Calculated properties

Q: What does optB88-vdW give for the (1 0 0) facet of AgAuCa6 [I4/mmm] (7.8 Å thick film) (remark: doubtful)?
A: The density of states within about 0.2 eV of the Fermi energy is 0.996 states/eV per atom.

Task: estimate the DFT-r2SCAN result for Au5Mn [P-62m] (at 3 GPa).
Answer: density of states within about 0.2 eV of the Fermi energy 0.335 states/eV per atom, electron spin polarization in an energy window around EF -20.51 % and largest on-site spin moment 4.402 Bohr magnetons

Q: What does vdW-DF give for SrCa2LaRu [P4/mmm]?
A: The density of states within about 0.2 eV of the Fermi energy is 0.805 states/eV per atom.

Task: estimate the DFT-HSE06 result for HfTiZr4Si4 [P4/m] (+2% biaxial strain in the (001) plane).
Answer: density of states within about 0.2 eV of the Fermi energy 0.635 states/eV per atom, strain-induced change in total energy 12.16 meV atom⁻¹ and mean biaxial stress (tension positive) 5.055 GPa

Q: What does rVV10+SOC give for Br6CrCu2 [R-3] (using the Cu2MoBr6 cell parameters)?
A: The density of states within about 0.2 eV of the Fermi energy is 1.089 states/eV per atom, the largest on-site spin moment is 2.819 Bohr magnetons and the maximum absolute m_orb over all atomic sites is 0.012 Bohr magnetons.

Q: What does DFT-r2SCAN give for the (010) surface of V2Ru2Ga [Cmcm] (10.6 Å film)?
A: The density of states within about 0.2 eV of the Fermi energy is 0.948 states/eV per atom.

Task: estimate the HSEsol result for the (11-20) facet of As2Mg2Y [P-3m1] (10.7 Å thick film).
Answer: density of states within about 0.2 eV of the Fermi energy 0.398 states/eV per atom

Task: estimate the HISS result for RhRu [P-3m1].
Answer: density of states within about 0.2 eV of the Fermi energy 0.772 states/eV per atom and Fermi velocity averaged over the Fermi surface 6.059 10⁵ m/s

Task: estimate the vdW-DF-cx result for Ag4Mg5Tl [P4/mmm] (using the Ag4Mg5Al cell parameters).
Answer: density of states within about 0.2 eV of the Fermi energy 0.272 states/eV per atom

Task: estimate the DFT-r2SCAN result for CGe3Pb2 [Cm] (at 8 GPa).
Answer: density of states within about 0.2 eV of the Fermi energy 0.086 states/eV per atom

Task: estimate the DFT (LDA) result for AlGa [R-3m] (biaxial ε∥ = -1%, (0001) plane).
Answer: density of states within about 0.2 eV of the Fermi energy 0.396 states/eV per atom and Fermi velocity averaged over the Fermi surface 14.02 10⁵ m/s

Task: estimate the DFT-HSE06 result for CSbV2 [P63/mmc].
Answer: density of states within about 0.2 eV of the Fermi energy 0.593 states/eV per atom

Task: estimate the DFT-r2SCAN result for the (0 0 1) facet of AsBiRu [P21/c] (9.0 Å thick film).
Answer: density of states within about 0.2 eV of the Fermi energy 0.633 states/eV per atom

Task: estimate the DFT (LDA) result for B2 cobalt monoaluminide.
Answer: density of states within about 0.2 eV of the Fermi energy 0.449 states/eV per atom and Fermi velocity averaged over the Fermi surface 3.051 10⁵ m/s

Task: estimate the vdW-DF-cx result for In2PdRh [P4/mmm].
Answer: density of states within about 0.2 eV of the Fermi energy 0.491 states/eV per atom and Fermi velocity averaged over the Fermi surface 5.415 10⁵ m/s

Task: estimate the rev-vdW-DF2 result for Ge3NbSiTi [C2].
Answer: density of states within about 0.2 eV of the Fermi energy 0.332 states/eV per atom

Q: What does HSEsol give for MoNbS3Se [P3m1] (-0.75% uniaxial strain parallel to [11-20])?
A: The density of states within about 0.2 eV of the Fermi energy is 0.375 states/eV per atom.

Task: estimate the WC result for Ag3Zn [Pm-3m].
Answer: density of states within about 0.2 eV of the Fermi energy 0.267 states/eV per atom and Fermi velocity averaged over the Fermi surface 11.74 10⁵ m/s

Task: estimate the DFT-r2SCAN result for Co2FeNPd [P4/mmm] ([110], [001] shear strain component = +1.12%).
Answer: density of states within about 0.2 eV of the Fermi energy 0.569 states/eV per atom, electron spin polarization in an energy window around EF -75.03 %, largest on-site spin moment 2.938 Bohr magnetons, strain-induced change in total energy 0.349 meV atom⁻¹ and shearing stress (τ) 0.903 GPa

Task: estimate the DFT-r2SCAN result for CuLa2N3 [Immm].
Answer: density of states within about 0.2 eV of the Fermi energy 0.496 states/eV per atom, electron spin polarization in an energy window around EF -50.61 % and largest on-site spin moment 0.140 Bohr magnetons

Task: estimate the DFT-r2SCAN result for CoPt2Sc3 [P4/mmm] (at 8 GPa).
Answer: density of states within about 0.2 eV of the Fermi energy 0.379 states/eV per atom and electron spin polarization in an energy window around EF 28.19 %

Q: What does optB88-vdW give for AuIn2Pt5 [I4/mmm] (remark: doubtful: the average over energy may be far from the value at the Fermi level itself, and can even change the other way)?
A: The density of states within about 0.2 eV of the Fermi energy is 0.577 states/eV per atom.

Q: What does DFT-r2SCAN give for Heusler Ag2GdIn ([110], [001] shear strain component = +4.5%)?
A: The density of states within about 0.2 eV of the Fermi energy is 0.341 states/eV per atom, the Fermi velocity averaged over the Fermi surface is 7.152 10⁵ m/s, the electron spin polarization in an energy window around EF is -17.71 %, the largest on-site spin moment is 7.140 Bohr magnetons, the strain-induced change in total energy is 5.669 meV atom⁻¹ and the shearing stress (τ) is 1.865 GPa.

Task: estimate the AM05 result for MoN (molybdenum mononitride) [P63/mmc] (ε = +1.5% along [0001], all other strain components zero).
Answer: density of states within about 0.2 eV of the Fermi energy 0.383 states/eV per atom, strain-induced change in total energy 5.384 meV atom⁻¹ and uniaxial stress (+ tensile, − compressive) 12.03 GPa